Simulation summary

Hydrogen in an interstitial position in Cd2AsCl2 (P2_1/c, No. 14) was studied in r²SCAN+rVV10 with HSE06 band edges, where its transition level above valence band (+1/-1) equals 0.79 eV and its transition level below conduction band (+1/-1) equals 1.11 eV.
Cd4Zn2Se3STe2 (C2) was studied in DFT-r2SCAN, where its lowest optical phonon at the zone centre (negative if imaginary) equals 38.77 cm⁻¹.
Within DFT-r2SCAN, Sr2IrZn (R3m) is found to have a density of 5.494 g/cm³, a mean distance to the nearest neighbour of 2.850 Å, a lattice constant a of 4.348 Å, a lattice constant c of 23.97 Å and a mean distance from the Ir site to its 3 nearest neighbours of 2.510 Å.
Within DFT-HSE06, CaLaAl3O7 (P2_1, No. 4) is found to have an energy of formation of -3.28 eV/atom.
Within DFT-r2SCAN, HfZr5In6 (Immm) is found to have a plasma frequency of 4.64 eV, a rms Fermi velocity of 5.70 ×10⁵ m/s, a resistivity times mean free path of 13.5 ×10⁻¹⁶ Ω m², a lowest plasma frequency of 3.97 eV, a highest plasma frequency of 5.06 eV and a resistivity times mean free path along best axis of 11.5 ×10⁻¹⁶ Ω m².
Within DFT-r2SCAN, a Ni2Cu(001) slab (I4_1/amd, No. 141) (15.7 Å thick film) is found to have a mean distance to the nearest neighbour of 2.443 Å, a distance between the film's outermost nuclei of 14.03 Å and a shortest distance between two atoms of 2.394 Å.
Within DFT-PBEsol, LiAgAl2S4 (I-42m, No. 121) is found to have a shear modulus (Hill average) of 21.96 GPa, a Young's modulus (Hill average) of 58.81 GPa, an elastic constant C11 of 80.32 GPa, an elastic constant C12 of 59.67 GPa, an elastic constant C13 of 47.22 GPa and an elastic constant C33 of 80.15 GPa.
RbSO2Br (Pmmn, No. 59) was studied in DFT-HSE06, where its calculated least direct gap equals 2.71 eV and its calculated band gap with spin-orbit coupling equals 2.68 eV.
Pd8Ga (I4/mmm) was studied in DFT-r2SCAN, where its colour CIELAB (L*) equals 85, its colour CIELAB (a*) equals 1, its colour CIELAB (b*) equals 4 and its colour CIELAB (C*) equals 4.
Ca5In2Ga2 (Cmce) was studied in DFT-r2SCAN, where its plasma frequency equals 2.64 eV, its rms Fermi velocity equals 4.02 ×10⁵ m/s, its resistivity times mean free path equals 30.9 ×10⁻¹⁶ Ω m², its lowest plasma frequency equals 2.16 eV, its highest plasma frequency equals 2.91 eV and its resistivity times mean free path along best axis equals 27.4 ×10⁻¹⁶ Ω m².
Within DFT-r2SCAN, a neutral carbon monovacancy (next to 1 Fe) in Y2FeC2 (C2/m, No. 12) (30 atoms per supercell) is found to have a largest spin moment on one atom of 2.250 μB.
Within DFT-r2SCAN, CaZn3In (Cmme, No. 67) is found to have a wavelength (dip in reflectance) of 440 nm and a reflectance (dip in reflectance) of 49 %.
a SrPdSi(100) slab (P2_13, No. 198) was studied in DFT-r2SCAN, where its work function equals 3.23 eV.
Within DFT-r2SCAN, CuMn4AlSe8 (F-43m, No. 216) (remark: without LO-TO splitting) is found to have a top optical phonon of 319 cm-1.
Hf2MnSi2 (P4/mbm, No. 127) was studied in DFT-r2SCAN, where its nearest neighbours (Si–Si) equals 2.38 Å, its nearest neighbours (Mn–Si) equals 2.55 Å and its nearest neighbours (Hf–Si) equals 2.65 Å.
Within DFT-r2SCAN, Cs2S2O3·H2O (C2/m, No. 12) is found to have a rms displacement along one axis at 0 K (Cs) of 0.050 Å, a rms displacement along one axis at 0 K (H) of 0.154 Å, a rms displacement along one axis at 0 K (S) of 0.057 Å and a rms displacement along one axis at 0 K (O) of 0.079 Å.
Within DFT-HSE06, a neutral titanium monovacancy in ZrTiSn (P31m, No. 157) (27-atom host supercell, chemical potentials taken from the elemental phases) (remark: doubtful: it includes the strain energy of another functional's geometry) is found to have a defect formation energy of 1.87 eV.
Ca(SCN)2·2H2O (Pnma, No. 62) was studied in r²SCAN+rVV10 shifted to the HSE06 gap, where its refractive index at 589 nm (along a) equals 1.87, its refractive index at 589 nm (along b) equals 1.60 and its refractive index at 589 nm (along c) equals 2.01.
ZrTiSe2S2 (Cm, No. 8) (1/1 superlattice) was studied in r²SCAN+D3(BJ), where its energy of formation equals -1.57 eV/atom.
Within r²SCAN shifted to the HSE06 gap, Ba3MgRu2O9 (P6_3/mmc, No. 194) is found to have a refractive index at long wavelengths of 2.31, an electronic permittivity of 5.33, a refractive index at 589 nm of 2.50, a birefringence at long wavelengths of 0.162, a birefringence at 589 nm of 0.297 and an onset of direct absorption at 1 per μm of 2.79 eV.
Within r²SCAN+rVV10 shifted to the HSE06 gap, HgNp2I6 (P-31m, No. 162) is found to have a refractive index at long wavelengths of 2.06, an electronic permittivity of 4.25, a refractive index at 589 nm of 2.17, a birefringence at long wavelengths of 0.052, a birefringence at 589 nm of 0.077 and an onset of direct absorption at 1 per μm of 2.70 eV.
An erbium atom occupying a calcium lattice site in CaSi2O5 (P-1, No. 2) (Wyckoff 2i, x = 0.32, y = 0.96, z = 0.32, growth conditions giving the defect its lowest formation energy) was studied in r²SCAN with HSE06 band edges, where its formation energy with Fermi level at valence band top (charge +1) equals -3.76 eV, its formation energy with Fermi level at valence band top (charge -1) equals 8.65 eV, its formation energy with Fermi level at valence band top (charge -2) equals 15.30 eV and its formation energy with Fermi level at valence band top (charge -3) equals 22.04 eV.
CaBi2TiO6 (R3, No. 146) was studied in DFT-r2SCAN (remark: signs depend on the cell's orientation), where its ions' part of the Pockels coefficient (r33) equals -10.8 pm/V, its ions' part of the Pockels coefficient (r13) equals -7.59 pm/V, its ions' part of the Pockels coefficient (r51) equals -3.96 pm/V, its ions' part of the Pockels coefficient (r41) equals -4.22 pm/V, its ions' part of the Pockels coefficient (r11) equals -3.70 pm/V and its ions' part of the Pockels coefficient (r22) equals -2.55 pm/V.
C23H14O3 (P-1, No. 2) was studied in r²SCAN+rVV10, where its electron mass (at 18° from b) equals 13 m_e, its electron mass (at 17° from [1−11]) equals 29 m_e and its electron mass (at 24° from the normal to the bc plane) equals 30 m_e.